Calculated properties

At the r²SCAN level, RhSm (space group No. 221) shows a unit cell volume (Z = 1) of 42.14 Å³.
According to MACE-MPA-0 (machine-learned potential), CuCo2W (space group No. 156) has a unit cell volume (Z = 1) of 50.80 Å³.
According to EAM (force field), MoW (space group No. 227) has a conventional cell volume of 253.9 Å³, a number of formula units Z of 8 and a volume per atom of 15.87 Å³.
According to GGA-PBE, half-Heusler TiPtSn (space group F-43m) has a unit-cell volume of 241.6 Å³, a number of formula units Z of 4 and a volume per atom of 20.13 Å³.
According to r2SCAN+U, Ba3NiNb2O9 (space group P-3m1) has a unit cell volume (15 atoms) of 204.0 Å³.
At the BEEF-vdW level, Ta7W3 (space group No. 12) shows a volume of the conventional unit cell (20 atoms) of 351.9 Å³.
At the r2SCAN+U level, molybdenum ferrite (space group No. 12) shows a conventional cell volume of 320.0 Å³, a number of formula units Z of 4 and a volume per atom of 11.43 Å³.
According to r²SCAN, Ir4LaBaGe4 (space group No. 123) has a conventional cell volume (10 atoms) of 199.3 Å³ and a volume per atom of 19.93 Å³.
At the PET-OMat-S (machine-learned potential) level, Ni2Y2Si (space group No. 71) shows a unit cell volume (Z = 2) of 179.7 Å³.
According to r²SCAN, PtRu (space group No. 187) has a unit cell volume of 28.95 Å³ and a number of formula units Z of 1.
At the HSE level, ordered Hf0.75Ti0.25C (space group No. 221) shows a volume of the unit cell (8 atoms) of 95.49 Å³ and a volume per atom of 11.94 Å³.
According to r2SCAN+rVV10, Fe5TiSi2 (space group No. 166) has a unit cell volume (hexagonal axes) of 261.6 Å³, a number of formula units Z of 3 and a volume per atom of 10.90 Å³.